Calculated properties

r2SCAN run on monoclinic LiHg2AlO4 (P2/c) finished: energy above the convex hull of competing phases = 97 meV per atom
r2SCAN run on TaVSb4 (Cm) (remark: with spin-orbit coupling) finished: energy above the convex hull of competing phases = 51 meV per atom
r2SCAN run on rhombohedral La3YIr2 (R-3m) (remark: with spin-orbit coupling) finished: energy above the convex hull of competing phases = 45 meV per atom
r2SCAN+rVV10 run on Cs2SrCdBiAs (Pbam) (remark: with spin-orbit coupling) finished: energy above the convex hull of competing phases = 75 meV per atom